Simulation summary

DFT-r2SCAN predicts that Ag3GeP7 in P21/m has a C44 of 29.0 GPa, a C55 of 24.7 GPa, a C66 of 48.6 GPa, a C15 of 13.4 GPa, a C25 of -11.3 GPa and a C35 of 4.1 GPa. DFT-r2SCAN gives CaLa3Ir in P-1 a C44 of 13.2 GPa, a C55 of 10.9 GPa, a C66 of 14.5 GPa, a C14 of 0.2 GPa, a C15 of -3.0 GPa and a C16 of 0.2 GPa. DFT-r2SCAN gives FeRh5Zn4 in P4/mmm a C11 of 281 GPa, a C12 of 165 GPa, a C13 of 159 GPa, a C33 of 277 GPa, a C44 of 114 GPa and a C66 of 118 GPa. DFT-r2SCAN gives Rb2SiH2F4 in C2/m a C11 of 56.7 GPa, a C12 of 19.3 GPa, a C13 of 14.8 GPa, a C22 of 56.3 GPa, a C23 of 16.2 GPa and a C33 of 39.0 GPa. DFT-r2SCAN predicts that LiLa5Si4ON10 in P1 has a C11 of 279 GPa, a C12 of 106 GPa, a C13 of 102 GPa, a C22 of 229 GPa, a C23 of 80.4 GPa and a C33 of 231 GPa. r2SCAN+U predicts that Ba2Fe6O11 in Pnnm has a C44 of 22.8 GPa, a C55 of 46.0 GPa and a C66 of 45.2 GPa. r2SCAN+rVV10 predicts that Sr5Mg2Sb5F in Cmcm has a C11 of 84.8 GPa, a C12 of 23.4 GPa, a C13 of 27.9 GPa, a C22 of 62.2 GPa, a C23 of 25.6 GPa and a C33 of 69.7 GPa. DFT-r2SCAN predicts that Ca2BiAlO6 in P21/c has a C11 of 265 GPa, a C12 of 108 GPa, a C13 of 103 GPa, a C22 of 279 GPa, a C23 of 103 GPa and a C33 of 271 GPa. r2SCAN+rVV10 gives AgSnSb in F-43m a C11 of 89.0 GPa, a C12 of 51.5 GPa and a C44 of 1.7 GPa. r2SCAN+rVV10 gives KGdSiS4 in P21 a C46 of -0.4 GPa. r2SCAN+rVV10 gives CsInBr3 in P-1 a C11 of 16.4 GPa, a C12 of 8.6 GPa, a C13 of 9.3 GPa, a C22 of 16.4 GPa, a C23 of 8.6 GPa and a C33 of 21.7 GPa. r2SCAN+rVV10 gives MgGaAlTe2Se2 in P1 a C11 of 50.8 GPa, a C12 of 22.9 GPa, a C13 of 31.4 GPa, a C22 of 51.3 GPa, a C23 of 30.4 GPa and a C33 of 51.1 GPa. DFT-r2SCAN gives Ni7Pt4 in P-1 a C11 of 352 GPa, a C12 of 152 GPa, a C13 of 138 GPa, a C22 of 332 GPa, a C23 of 159 GPa and a C33 of 335 GPa. DFT-r2SCAN predicts that Ag2MgInS4 in I-4 has a C11 of 67.8 GPa, a C12 of 57.6 GPa, a C13 of 56.1 GPa, a C33 of 61.2 GPa, a C44 of 17.3 GPa and a C66 of 20.2 GPa. DFT-r2SCAN gives AgPd(SO4)2 in P-1 a C45 of 2.2 GPa, a C46 of 1.4 GPa and a C56 of 6.2 GPa. r2SCAN+U gives CsMnF4 in P4/n a C16 of 2.5 GPa.